DFT results

Formula, Symmetry, System, Functional, Remark, Result, expt.
orthorhombic PtSi, "Pnma, No. 62", under biaxial strain of -1.5% in the (100) plane, SevenNet-l3i5 (machine-learned potential), -, lowest optical-branch frequency at the BZ center (negative for an imaginary mode) -38.06 cm-1, -
Ba3CdN2O, "P4/mmm, No. 123", fixed Ba3CoN2O cell, SevenNet-0 (machine-learned potential), -, lowest optical-branch frequency at the BZ center (negative for an imaginary mode) 52.84 cm-1, -
CaRu2GeAs, "I4mm, No. 107", -, optB88-vdW, -, lowest optical-branch frequency at the BZ center (negative for an imaginary mode) 127.4 cm-1, -
VS2, "R-3m, No. 166", -, rVV10, -, lowest optical-branch frequency at the BZ center (negative for an imaginary mode) 183.7 cm-1, -
K2PdH6, "Fm-3m, No. 225", fixed Rb2PdH6 cell, r²SCAN, -, "lowest optical-branch frequency at the BZ center (negative for an imaginary mode) 88.48 cm-1; orientationally averaged electronic relative permittivity εr,∞ 2.563; long-wavelength refractive index n∞ averaged over polarisation directions 1.601; birefringence (ne − no) 0.000", -
MgS, R3m, -, GGA-PBEsol, -, "lowest optical-branch frequency at the BZ center (negative for an imaginary mode) 61.40 cm-1; orientationally averaged electronic relative permittivity εr,∞ 4.142; long-wavelength refractive index n∞ averaged over polarisation directions 2.035; birefringence (ne − no) 0.013", "MgS (Fm-3m): refractive index = 2.271 (at 589 nm, 298 K); MgS (rock salt, Fm-3m): electronic permittivity = 5.1"
NiPtAl2, "P4/mmm, No. 123", -, GGA-PBEsol, -, lowest optical-branch frequency at the BZ center (negative for an imaginary mode) 108.3 cm-1, -
La2Ni2GeP, "P-6m2, No. 187", -, GGA-PBEsol, -, lowest optical-branch frequency at the BZ center (negative for an imaginary mode) 83.97 cm-1; ab-plane electron-phonon resistivity at 300 K 38.81 μΩ cm; phonon resistivity ρph parallel to c at T = 300 K 419.4 μΩ cm; dimensionless electron–phonon coupling λel-ph 0.422; conduction-electron mean free path at 300 K 5.174 nm, -
RbAgF2, "R-3m, No. 166", -, GGA-PBEsol, -, "lowest optical-branch frequency at the BZ center (negative for an imaginary mode) 75.02 cm-1; orientationally averaged electronic relative permittivity εr,∞ 2.400; long-wavelength refractive index n∞ averaged over polarisation directions 1.549; birefringence (ne − no) -0.027", -
SnZnS2, "R-3m, No. 166", -, HSE, -, lowest optical-branch frequency at the BZ center (negative for an imaginary mode) -91.18 cm-1, -
PdRuF6, R-3, "+1% biaxial strain in the (0001) plane, other dimensions held", GGA-PBEsol, -, lowest optical-branch frequency at the BZ center (negative for an imaginary mode) 126.8 cm-1, -
InB4N5, Imm2, at 1.5 GPa, r²SCAN, -, lowest optical-branch frequency at the BZ center (negative for an imaginary mode) 161.4 cm-1; lattice thermal conductivity (κxx + κyy + κzz)/3 at 300 K 60.16 W m-1 K-1; isotropic average of the lattice thermal conductivity tensor at 300 K in the absence of isotopic disorder 63.55 W m-1 K-1, -
KRbMg3GeP4, P2, -, r²SCAN, -, lowest optical-branch frequency at the BZ center (negative for an imaginary mode) 54.79 cm-1, -
ordered Ba0.25Sr0.75HgIn, "Pm, No. 6", fixed BaSr3Zn4In4 cell, r²SCAN, -, lowest optical-branch frequency at the BZ center (negative for an imaginary mode) 43.10 cm-1, -
Ti2CuAl, "P4/mmm, No. 123", -, SOGGA11, -, lowest optical-branch frequency at the BZ center (negative for an imaginary mode) 149.1 cm-1, -
TiMo2S5Se, "P3m1, No. 156", -, GFN1-xTB (tight binding), doubtful: it relaxed to a cell whose proportions differ from the given one's by over 8%, lowest optical-branch frequency at the BZ center (negative for an imaginary mode) 18.51 cm-1, -
KNaCdSnS4, "I-4, No. 82", -, PET-OMAD-S (machine-learned potential), -, lowest optical-branch frequency at the BZ center (negative for an imaginary mode) 55.61 cm-1, -
LiCd2InS4, "I-42m, No. 121", -, GGA-PBEsol, -, "lowest optical-branch frequency at the BZ center (negative for an imaginary mode) 63.30 cm-1; orientationally averaged electronic relative permittivity εr,∞ 5.649; long-wavelength refractive index n∞ averaged over polarisation directions 2.377", -
TaZr2, "P6/mmm, No. 191", -, LDA, -, lowest optical-branch frequency at the BZ center (negative for an imaginary mode) 39.79 cm-1, -
Tl2HSBr, "P4mm, No. 99", fixed Tl2HSI cell, GGA-PBEsol, -, "lowest optical-branch frequency at the BZ center (negative for an imaginary mode) -122.8 cm-1; orientationally averaged electronic relative permittivity εr,∞ 5.963; long-wavelength refractive index n∞ averaged over polarisation directions 2.442", -
Ta2W3IrAl2, "P4mm, No. 99", -, MACE-MPA-0 (machine-learned potential), -, lowest optical-branch frequency at the BZ center (negative for an imaginary mode) 57.03 cm-1, -
Rb2H2Se, "C2/c, No. 15", -, GGA-PBEsol, -, "lowest optical-branch frequency at the BZ center (negative for an imaginary mode) -117.4 cm-1; orientationally averaged electronic relative permittivity εr,∞ 3.587; long-wavelength refractive index n∞ averaged over polarisation directions 1.894", -
In2BNP2, "Cm, No. 8", -, r²SCAN, -, lowest optical-branch frequency at the BZ center (negative for an imaginary mode) 77.98 cm-1, -
BeZn2Te3, P3m1, at 1.5 GPa, HSEsol, -, lowest optical-branch frequency at the BZ center (negative for an imaginary mode) 40.17 cm-1, -
ScInN2, R-3m, -, GGA-PBEsol, -, lowest optical-branch frequency at the BZ center (negative for an imaginary mode) 103.1 cm-1, -
C40 VSi2, -, -2.4% axial strain in the [11-20] direction, GGA-PBEsol, -, lowest optical-branch frequency at the BZ center (negative for an imaginary mode) 156.6 cm-1, -
BaGa, "R-3m, No. 166", +3% axial strain in the [11-20] direction, GGA-PBEsol, -, lowest optical-branch frequency at the BZ center (negative for an imaginary mode) 37.42 cm-1, -
NaLiCdTiO4, I-4, "+3% biaxial strain in the (001) plane, other dimensions held", GGA-PBEsol, -, "lowest optical-branch frequency at the BZ center (negative for an imaginary mode) 133.3 cm-1; orientationally averaged electronic relative permittivity εr,∞ 3.579; long-wavelength refractive index n∞ averaged over polarisation directions 1.892; birefringence (ne − no) 0.055", -
Mn2Rh3Sb, "P-3m1, No. 164", -, r²SCAN, -, lowest optical-branch frequency at the BZ center (negative for an imaginary mode) 134.5 cm-1, -
ordered Mg0.5Zn0.5S, "I-42d, No. 122", -, HSE, -, lowest optical-branch frequency at the BZ center (negative for an imaginary mode) 103.4 cm-1, -
ZrOHI, "R-3m, No. 166", fixed ThOHI cell, MACE-MPA-0+D3(BJ) (machine-learned potential), -, lowest optical-branch frequency at the BZ center (negative for an imaginary mode) -214.6 cm-1, -
CsAsH4, C2, -, GGA-PBEsol, -, "lowest optical-branch frequency at the BZ center (negative for an imaginary mode) 23.57 cm-1; orientationally averaged electronic relative permittivity εr,∞ 3.760; long-wavelength refractive index n∞ averaged over polarisation directions 1.939", -